| Compound | Symmetry | Case | Theory | Remark | Result | lab value |
|---|---|---|---|---|---|---|
| As₂Cs₂KRb₂Sb₂ | C2/m, monoclinic | - | r²SCAN+rVV10 | - | first-neighbor distance r(As–As) 2.46 angstrom; first-neighbor distance r(Sb–As) 2.63 angstrom; first-neighbor distance r(Rb–As) 3.65 angstrom; first-neighbor distance r(Cs–As) 3.68 angstrom; first-neighbor distance r(K–Sb) 3.68 angstrom | - |
| Co₂LiO₄ | P2/m, monoclinic | T/K = 300 | r²SCAN+U | - | median speed of the phonons responsible for heat conduction along the hardest heat-flow direction 2.2 km s⁻¹; κ-weighted median phonon lifetime for transport along the least conductive direction 8.2 ps | - |
| AlGa₃N₄(110) | P4̄3m, cubic | GaAlN₂ termination above Ga₂N₂, from the bulk band edges | hybrid DFT (HSE06) | - | surface ionization potential 6.58 eV | - |
| Fe2VCl8 | C2/m | - | r²SCAN+U+rVV10 shifted to the HSE06 gap | - | zero-frequency electronic refractive index 2.00; high-frequency dielectric constant ε∞ 3.99; real part of the complex refractive index at 589 nm 2.58; long-wavelength birefringence 0.357; 589 nm birefringence 1.435; E_onset (direct absorption, α = 1/μm) 2.17 eV | - |
| PbSnSeTe | P4mm | - | rSCAN | doubtful: it includes the strain energy of another functional's geometry | formation energy -0.44 eV atom⁻¹ | - |
| a-In₀.₃₈Zn₀.₃₇Al₀.₂₅O₁.₃₂ | - | - | r²SCAN with HSE06's shift | a learned potential made the glass | RI at 633 nm 1.967 | - |
| Al₆Ni₆Ti | Immm, orthorhombic | - | DFT (r2SCAN) | - | elastic constant C44 66.4 GPa; elastic constant C55 101 GPa; elastic constant C66 72.7 GPa | - |
| OSr | P6₃/mmc, hexagonal | - | DFT (r2SCAN) | - | highest polar LO phonon frequency 477 1/cm | OSr (Fm-3m): zone-centre LO phonon = 487 cm⁻¹ (approximate, from high-frequency cut-off, second-order Raman) |
| CaCrMnP₂ | I4̄m2, tetragonal | (100) in-plane biaxial strain of -3% | DFT-PBEsol | - | total magnetic moment per atom 0.59 μB per atom | - |
| TaNb2AlB8 | P6/mmm | - | DFT (r2SCAN) | - | perceptual lightness L* 80; CIELAB a* (+ red, − green) 3; CIELAB yellow-blue coordinate b* 5; C* value in CIELAB color space 5 | - |
| C₁₃H₁₄BrNO₂S₂ | P1̄, triclinic | - | r²SCAN+rVV10 | - | C 2p electron count per atom (filled states) 2.7; band center ε_2p − E_VBM of occupied C states -5.50 eV; H 1s electron count per atom (filled states) 0.6; band center ε_1s − E_VBM of occupied H states -5.75 eV; O 2p electron count per atom (filled states) 4.1; band center ε_2p − E_VBM of occupied O states -4.94 eV | - |
| Ga₃Ge₃INa₄O₁₂ | P4̄3n, cubic | T/K = 600 | DFT (r2SCAN) | - | phonon frequency below which 50% of the heat is carried for a grain size of 100 nm 38 1/cm; phonon frequency below which 90% of the heat is carried for a grain size of 100 nm 141 1/cm | - |
| MoSiZr | Pnma, orthorhombic | (100) in-plane biaxial strain of +1% | DFT-PBEsol | - | mean atomic volume 16.7 A^3/atom | - |
| vacancy-ordered double perovskite Br₆Cs₂Zr | - | - | mTASK | doubtful | hole effective mass (harmonic mean over directions) 1.452 mₑ | - |
| AgLaSSe₂Sr | Cmcm, orthorhombic | vacancy on the Sr sublattice, in the growth environment that most promotes this defect | r²SCAN+rVV10 with HSE06 band edges | - | defect formation energy at the valence band maximum (q = +2) 2.39 eV; defect formation energy at the valence band maximum (q = -1) 2.73 eV; defect formation energy at the valence band maximum (q = -2) 3.37 eV | - |
| NbRuWTe6 | Pmn21 | - | PET-MAD, harmonic, on a structure that the potential relaxed and DFT didn't | - | lowest Γ-point optical phonon frequency from a machine-learned potential (negative if imaginary) 9 1/cm; MLIP highest zone-center phonon frequency without the non-analytical correction 245 1/cm; minimum phonon frequency over cell-doubling q-points with a machine-learned interatomic potential (negative values denote imaginary frequencies) -60 1/cm; largest imaginary phonon frequency from a machine-learning potential (given as negative, 0 if none) -60 1/cm; highest phonon frequency from a machine-learned interatomic potential 245 1/cm | - |